DFT results

[HSE06 hybrid DFT] Al3VO6 in R3, No. 146: net moment per formula unit = 0.00 μB